Computed values

We ran r²SCAN on monoclinic SnAlAg₃ (P2₁/m, #11) and found that its volume-specific absorption cross-section σ_abs/V of a small sphere in H₂O (400–700 nm) is 12 μm²/μm³ and its volume-specific absorption cross-section σ_abs/V of a small sphere in H₂O (700–1350 nm) is 2.8 μm²/μm³. We ran r²SCAN on trigonal Ru₂MgO₆ (P3̄1m, #162) and found that its theoretical direct gap E_g^dir is 0.81 eV. We ran GGA-PBEsol on cubic Mo₁₅Nb (Pm3̄m, #221) and found that its volume per atom is 15.4 Å³ per atom. We ran r2SCAN+rVV10 on C6H8Cl2N2Pd (P2/c) and found that its occupation n_2p per N atom is 4.0, its occupied N 2p band center relative to the valence band maximum is -7.18 eV, its occupation n_1s per H atom is 0.6, its occupied H 1s band center relative to the valence band maximum is -7.02 eV, its occupation n_4d per Pd atom is 8.7 and its occupied Pd 4d band center relative to the valence band maximum is -2.36 eV. When MnGe2F6 (P21/c) is calculated with r2SCAN+U, the conduction-band effective mass at 9° from the normal to the (001) plane is 1.0 m0, the effective mass of electrons along the crystallographic b axis is 1.6 m0 and the m_e* at 9° from a is 1.7 m0. We ran HSE12s on orthorhombic AgV₂ (Fmmm, #69) and found that its lowest optical-branch frequency at the BZ center (negative for an imaginary mode) is 63.23 cm-1. We ran r2SCAN+rVV10 on nickel disilicide (111) on a Ca₃AsN(100) substrate, lattice match 4 and found that its minimum distance across the interface d_min is 1.71 Å and its interfacial dipole is 2.73 eV. When MgRh2In (P4/mmm) is calculated with r²SCAN, the avg. Im ε_inter for λ from 800 to 2500 nm is 19. When cubic Os₂Sc (Fd3̄m, #227) (at the lattice parameters of NpOs₂) is calculated with GGA-PBEsol, the K_0 is 199 GPa. We ran r2SCAN+rVV10 on monoclinic La₄Sb₂PSe (P2/m, #10) and found that its centroid of the occupied Sb 5p PDOS (E_F = 0) is -2.12 eV, its occupation n_3p per P atom is 3.9, its centroid of the occupied P 3p PDOS (E_F = 0) is -2.54 eV, its occupation n_4p per Se atom is 4.5 and its centroid of the occupied Se 4p PDOS (E_F = 0) is -4.15 eV. When tetragonal MnGa₂Se₄ (manganese selenogallate) (I4̄2m, #121) (at T = 600 K) is calculated with r²SCAN, the lattice thermal conductivity κ_L in the a direction is 4.8 W m⁻¹ K⁻¹, the b-axis lattice thermal conductivity is 4.8 W m⁻¹ K⁻¹ and the κ_L,c is 2.8 W m⁻¹ K⁻¹. We ran r2SCAN+rVV10 on Ba2As2S5 (Pca21) and found that its m_h* along a is 0.64 m0, its m*_h,b is 1.9 m0 and its hole mass parallel to the c-axis is 2.0 m0. When wollastonite (CaSiO3) (P-1) (at 300 K) is calculated with r²SCAN, the lattice thermal conductivity κ_L in the a direction is 4.4 W m⁻¹ K⁻¹, the b-axis lattice thermal conductivity is 5.8 W m⁻¹ K⁻¹ and the κ_L,c is 3.7 W m⁻¹ K⁻¹. When it is measured, the thermal conductivity is 4.03 W/(m K) (wollastonite, polycrystal, 298 K) and the thermal conductivity is 4.03 W/(m K) (wollastonite, polycrystal, 298 K, average over crystal orientations). We ran HSE on YPt3Sb (I4mm) and found that its theoretical energy band gap is 0.00 eV. We ran r2SCAN+U and HSE06 on hexagonal delafossite silver iron oxide and found that its centre of the most intense infrared absorption band is 329 cm-1, its band strength A of the most intense IR absorption is 2054 km/mol, its infrared intensity sum is 2843 km/mol and its max. polar LO freq. is 651 cm-1. We ran HSE06+BSE on tetragonal ordered Cs₀.₅Rb₀.₅HCl₂ (I422, #97) (P = 0.5 GPa) and found that its electron–hole binding energy of the lowest direct excitonic state is 0.988 eV, its E_opt (first bright exciton) is 5.731 eV and its refractive index at 589 nm including excitonic effects is 1.755. We ran DFT-LDA on an indium atom occupying a cobalt lattice site (InCo) in full-Heusler Co₂MnSi (25% In substitution) and found that its density of electronic states g(E) within roughly 0.4 eV on either side of the Fermi level is 0.867 states/eV per atom, its spin polarization around the Fermi energy is 0.28 %, its total magnetization of the cell is 6.885 Bohr magnetons and its maximum local spin moment is 2.669 Bohr magnetons. When Rb2CeUO6 (Fm-3m) is calculated with r²SCAN, the E_hull is 37 meV atom⁻¹, the cohesion energy is 5.87 eV atom⁻¹, the ρ_calc is 6.49 g/cm³ and the formation enthalpy with spin-orbit coupling is -3.095 eV atom⁻¹. We ran r²SCAN on orthorhombic In₂La₅Si (Pbam, #55) (remark: metallic, and in good metals electrons carry most of the heat) and found that its B/G is 1.98, its longitudinal sound velocity is 3.42 km/s, its transverse speed of sound is 1.88 km/s, its average sound speed v_avg is 2.10 km/s, its Debye characteristic temperature is 198 K and its minimal lattice thermal conductivity (k_min) is 0.40 W m⁻¹ K⁻¹. We ran PET-OMat-S (machine-learned potential) on tetragonal Mo₂V (I4/mmm, #139) and found that its formation energy from the elements is -0.12 eV atom⁻¹. We ran r²SCAN on VMo7 (P4/mmm) and found that its magnetization M is 0.00 μB per atom. We ran r²SCAN on the (10-10) surface of 8H-ZnS (P63mc) (ending in half a plane of Zn2S2 over Zn3S3) and found that its theoretical electronic band gap of the surface is 0.12 eV. When AgGa2AsS2 (I-4m2) is calculated with HSE, the length of lattice vector a is 3.885 Å, the cell length c is 17.71 Å, the ρ_calc is 4.798 g/cm³, the average nearest-neighbor distance ⟨d_NN⟩ is 2.391 Å and the Ag–neighbour distance averaged over the 4 closest atoms is 2.570 Å. We ran r2SCAN+U shifted to the HSE06 gap on monoclinic TiAl₂La₃O₉ (C2/m, #12) and found that its n(0) is 2.19, its electronic part of the relative permittivity (ε_el) is 4.81, its n at 589 nm is 2.36, its Δn(λ → ∞) is 0.054, its optical birefringence at 589 nm is 0.244 and its direct absorption onset at α = 1 μm⁻¹ is 1.78 eV. When orthorhombic BiCaLi (Pnma, #62) (elements: metals) is calculated with r²SCAN, the lowest antisite pair formation energy is 1.13 eV. We ran r²SCAN on praseodymium indate perovskite (at T = 300 K) and found that its wavenumber below which modes carry 50% of the heat in a polycrystal with 100 nm grains is 67 cm-1 and its wavenumber below which modes carry 90% of the heat in a polycrystal with 100 nm grains is 319 cm-1. We ran r2SCAN+rVV10 on monoclinic Sc₃AsTe₃ (P2₁/m, #11) (at T = 300 K) and found that its phononic part of the thermal conductivity is 4.4 W m⁻¹ K⁻¹, its κ_L (isotopically pure) is 4.5 W m⁻¹ K⁻¹, its κ_lat (grain size 100 nm) is 2.7 W m⁻¹ K⁻¹, its phonon thermal diffusivity is 3.0 mm²/s, its isochoric heat capacity per unit volume is 1.48 MJ/(m³ K) and its heat-capacity-weighted anharmonic phonon linewidth as a percentage of frequency is 1.1. When monoclinic FeCaF₄ (C2/c, #15) (at T = 300 K) is calculated with r2SCAN+U, the cutoff frequency for 50% of the phonon heat transport is 68 cm-1 and the cutoff frequency for 90% of the phonon heat transport is 231 cm-1. When triclinic WSe₄Cl (P1̄, #2) is calculated with r2SCAN+rVV10, the E_hull is 32 meV atom⁻¹, the cohesion energy is 3.86 eV atom⁻¹, the ρ_calc is 6.13 g/cm³ and the formation enthalpy with spin-orbit coupling is -0.429 eV atom⁻¹. We ran r2SCAN+rVV10 on Ia-3 Dy2O3(110) on Fd-3m Si(110) and found that its W_sep is 2.07 J m⁻², its minimum distance across the interface d_min is 1.71 Å and its interfacial dipole is -3.35 eV. When tetragonal CuNa₅O₄ (P4/nmm, #129) is calculated with r²SCAN, the electron effective mass m* is 0.86 m0. When monoclinic Cs₃In₃P₄O₁₆ (C2/c, #15) is calculated with r²SCAN, the B/G is 2.07, the longitudinal sound velocity is 4.64 km/s, the transverse speed of sound is 2.52 km/s, the average sound speed v_avg is 2.81 km/s, the Debye characteristic temperature is 332 K and the minimal lattice thermal conductivity (k_min) is 0.85 W m⁻¹ K⁻¹.